First-principles data

Sc<sub>2</sub>Cu (space group I4/mmm); AM05; unit cell volume: 115.9 Å³; number of formula units Z: 2
Na<sub>3</sub>LuF<sub>6</sub> (space group R3); r2SCAN+rVV10; cell volume (hexagonal axes, 30 atoms): 416.1 Å³
In<sub>2</sub>Ga<sub>3</sub>Al<sub>3</sub>Sb<sub>8</sub> (space group P3m1); PET-OMat-S (machine-learned potential); cell volume V: 507.6 Å³; number of formula units Z: 1
In<sub>2</sub>PdNi (space group P4/mmm); GGA-PBEsol; unit-cell volume (Z = 1): 64.46 Å³
BiSbS<sub>3</sub> (space group Pmn2<sub>1</sub>); r2SCAN+D3(BJ); unit-cell volume (20 atoms): 497.8 Å³
BaBe2As2 (space group I4/mmm); mBEEF; conventional cell volume (Z = 2): 197.8 Å³
Zn<sub>2</sub>SnSiAs<sub>4</sub> (space group I-4); HSEsol; unit cell volume: 365.8 Å³; number of atoms in the cell: 16
Tl<sub>2</sub>HgPuCl<sub>6</sub> (space group R3); r2SCAN+U; volume of the conventional unit cell (hexagonal axes): 1133 Å³; number of atoms in the cell: 30
NiCu<sub>4</sub> (space group I4/m); GGA-PBEsol; unit cell volume (10 atoms): 110.8 Å³
Pd<sub>2</sub>Au<sub>3</sub>Cu<sub>2</sub>Si<sub>3</sub> (space group P2/m); GGA-PBEsol; unit cell volume: 151.5 Å³; number of atoms in the cell: 10
LaZn (space group Pm-3m); GGA-PBEsol; unit cell volume: 50.22 Å³; number of formula units Z: 1; volume per atom: 25.11 Å³
MgHgZn<sub>2</sub>S<sub>4</sub> (space group I-42m); r2SCAN meta-GGA; volume of the conventional unit cell: 348.5 Å³; number of atoms in the cell: 16
Sn2Zn5S6Se (space group R3m); SevenNet-l3i5 (machine-learned potential); conventional cell volume (hexagonal axes): 992.7 Å³; number of formula units Z: 3
chalcopyrite ZnGeAs<sub>2</sub>; MACE-MPA-0+D3(BJ) (machine-learned potential); unit cell volume: 361.5 Å³; number of formula units Z: 4
Sr<sub>2</sub>ZrNbO<sub>6</sub> (space group I4/m); CHGNet 0.3.0 (machine-learned potential); conventional cell volume: 279.2 Å³; number of atoms in the cell: 20
Ca<sub>5</sub>In<sub>2</sub>P<sub>6</sub> (space group Pbam); r2SCAN meta-GGA; cell volume (26 atoms): 608.4 Å³; volume per atom: 23.40 Å³
Cu (space group Fm-3m); r2SCAN+D3(BJ); unit cell volume: 44.61 Å³; number of atoms in the cell: 4
CoAuCu2In8 (space group I4/mmm); HSE06 hybrid DFT; unit cell volume: 512.0 Å³; number of formula units Z: 2
ZnMn<sub>2</sub>SnO<sub>6</sub> (space group R3); PET-OMat-S (machine-learned potential); volume of the unit cell (hexagonal axes): 340.3 Å³; number of atoms in the cell: 30
Pb<sub>3</sub>(AsO<sub>4</sub>)<sub>2</sub> (space group P2<sub>1</sub>/c); r2SCAN meta-GGA; unit cell volume: 400.1 Å³; number of atoms in the cell: 26
Br2NbSSe (space group #2); PET-OMat-S+D3(BJ) (machine-learned potential); cell volume: 246.0 Å³; number of atoms in the cell: 10; volume per atom: 24.60 Å³
Pt<sub>4</sub>CoAl<sub>3</sub> (space group P3m1); PET-OMat-S (machine-learned potential); volume of the conventional unit cell (Z = 1): 117.3 Å³
La3ZnGa (space group Fmmm); r2SCAN meta-GGA; unit-cell volume (Z = 8): 1138 Å³
InPbSb (space group P63mc); TM; unit cell volume (6 atoms): 180.5 Å³